Computed values

## P42/nmc ZrO2(100) on P-3m1 SrMg2As2(10-11)
r2SCAN+rVV10 results
ideal work of separation: 0.98 J/m^2
d_min (film–substrate): 1.94 Å
interface dipole barrier: -0.13 eV

## Fm-3m CdF2(111) on Fm-3m CaF2(111)
r2SCAN+rVV10 results
ideal work of separation: 1.25 J/m^2
d_min (film–substrate): 2.32 Å
interface dipole barrier: 0.195 eV

## Ni(110)/LaYO₃(100) stack
r2SCAN+rVV10 results
remark: this method failed a lab check: work of separation
ideal work of separation: 2.16 J/m^2

## Co₂MnSn(111)/Pt(111) stack
r2SCAN+rVV10 results
ideal work of separation: 4.70 J/m^2
d_min (film–substrate): 2.46 Å
junction contact potential: -1.68 eV

## La₂TiO₅(001)/BaSiN₂(010) stack
r2SCAN+rVV10 results
ideal work of separation: 0.709 J/m^2
d_min (film–substrate): 2.65 Å
interface dipole barrier: 0.901 eV

## Pd(111)/β-W(111) stack
r2SCAN+rVV10 results
ideal work of separation: 5.50 J/m^2
d_min (film–substrate): 2.53 Å
junction contact potential: 0.893 eV

## tetragonal YSi₂(101)/BiOF(001) stack
r2SCAN+rVV10 results
remark: this method failed a lab check: work of separation
ideal work of separation: 1.76 J/m^2

## Al₃Sc(111) in contact with WSi₂(001) (molybdenum disilicide type)
r2SCAN+rVV10 results
ideal work of separation: 2.77 J/m^2
W_ad (capped at 2γ_metal): 2.77 J/m^2
angle of contact: 32 degrees
interface spacing: 2.11 Å

## CuBSe₂(110)/RbTmS₂(101̄4) stack
r2SCAN+rVV10 results
ideal work of separation: 0.398 J/m^2
d_min (film–substrate): 1.84 Å
interface dipole barrier: 1.53 eV

## I4/mcm TiSb2(112) on Pm-3m ErMg(111), fit 3
r2SCAN+rVV10 results
ideal work of separation: 2.76 J/m^2
d_min (film–substrate): 2.96 Å
junction contact potential: 1.94 eV

## Ir(001) in contact with Nb₂O₅(111) (B-type pentoxide type)
r2SCAN+rVV10 results
remark: this method failed a lab check: a work of adhesion's change between two substrates
ideal work of separation: 1.28 J/m^2
W_ad (capped at 2γ_metal): 1.28 J/m^2
angle of contact: 130 degrees

## ferroelectric orthorhombic HfO₂(110)/UN₂(110) stack
r2SCAN+rVV10 results
ideal work of separation: 3.56 J/m^2
d_min (film–substrate): 2.14 Å
interface dipole barrier: 1.09 eV

## Pnma BaBr2(100) on P42/mnm SnO2(100)
r2SCAN+rVV10 results
ideal work of separation: 0.77 J/m^2
d_min (film–substrate): 2.68 Å
interface dipole barrier: -0.05 eV

## TiS₃(001)/SrCl₂(110) stack
r2SCAN+rVV10 results
ideal work of separation: 0.32 J/m^2
d_min (film–substrate): 3.21 Å
interface dipole barrier: -0.08 eV

## Pd(100)/Bi₄Te₃(101̄1) stack
r2SCAN+rVV10 results
remark: this method failed a lab check: work of separation
ideal work of separation: 2.61 J/m^2

## Im-3m Fe(111) on Fm-3m Rh(111)
r2SCAN+rVV10 results
ideal work of separation: 4.49 J/m^2
d_min (film–substrate): 2.32 Å
junction contact potential: -1.37 eV

## Co₂FeAl(110)/La₂Hf₂O₇(110) stack
r2SCAN+rVV10 results
remark: this method failed a lab check: work of separation
ideal work of separation: 0.901 J/m^2

## Nb₃Al₂C(100)/Cu(100) stack
r2SCAN+rVV10 results
ideal work of separation: 3.34 J/m^2
d_min (film–substrate): 2.00 Å
junction contact potential: -0.696 eV

## NaNO₃(0001)/WSe₂(0001) stack
r2SCAN+rVV10 results
ideal work of separation: 0.176 J/m^2
d_min (film–substrate): 3.18 Å
interface dipole barrier: 0.0937 eV

## TeO₂(101)/NaF(100) stack
r2SCAN+rVV10 results
ideal work of separation: 0.357 J/m^2
d_min (film–substrate): 2.44 Å
interface dipole barrier: 0.603 eV

## Ru(101̄0)/TaN(101̄0) [P6̄2m] stack
r2SCAN+rVV10 results
ideal work of separation: 4.39 J/m^2
d_min (film–substrate): 2.14 Å
junction contact potential: 0.302 eV

## F-43m CdTe(100) on Fm-3m PbTe(100)
r2SCAN+rVV10 results
ideal work of separation: 0.561 J/m^2
d_min (film–substrate): 3.14 Å
interface dipole barrier: 0.477 eV

## Cd(0001) in contact with PbF₂(111) (fluorite type)
r2SCAN+rVV10 results
remark: this method failed a lab check: a work of adhesion's change between two substrates
ideal work of separation: 0.420 J/m^2
W_ad (capped at 2γ_metal): 0.423 J/m^2
angle of contact: 94.6 degrees

## LiC(101)/AlInP₂(100) [zincblende (110)] stack
r2SCAN+rVV10 results
ideal work of separation: 0.961 J/m^2
d_min (film–substrate): 2.00 Å
interface dipole barrier: -2.23 eV

## CoSi₂(111)/BaTiF₆(112̄0) stack
r2SCAN+rVV10 results
remark: this method failed a lab check: work of separation
ideal work of separation: 0.222 J/m^2

## F-43m InP(110) on R-3m SrZrN2(10-14)
r2SCAN+rVV10 results
ideal work of separation: 0.723 J/m^2
d_min (film–substrate): 2.20 Å
interface dipole barrier: 1.72 eV

## Zn(0001) in contact with Mo₂C(110) (ζ-Fe2N type)
r2SCAN+rVV10 results
ideal work of separation: 3.10 J/m^2
W_ad (capped at 2γ_metal): 1.15 J/m^2
angle of contact: 0 degrees
interface spacing: 1.69 Å

## InGaN₂(010) [wurtzite (10-10)]/Si₂N₂O(110) stack
r2SCAN+rVV10 results
ideal work of separation: 2.09 J/m^2
d_min (film–substrate): 1.80 Å
interface dipole barrier: -0.72 eV

## TiO₂(101) [I4₁/amd]/PbSe(110) stack
r2SCAN+rVV10 results
ideal work of separation: 0.400 J/m^2
d_min (film–substrate): 2.53 Å
interface dipole barrier: 0.529 eV

## Nb₅B₆(010)/PbSe(110) stack
r2SCAN+rVV10 results
remark: this method failed a lab check: work of separation
ideal work of separation: 2.46 J/m^2

## hexagonal BN(0001)/Sr₃GaN₃(0001) stack
r2SCAN+rVV10 results
ideal work of separation: 0.37 J/m^2
d_min (film–substrate): 3.29 Å
interface dipole barrier: -0.41 eV

## tetragonal HfO₂(100)/AlN(112̄0) stack
r2SCAN+rVV10 results
ideal work of separation: 2.14 J/m^2
d_min (film–substrate): 1.79 Å
interface dipole barrier: -1.62 eV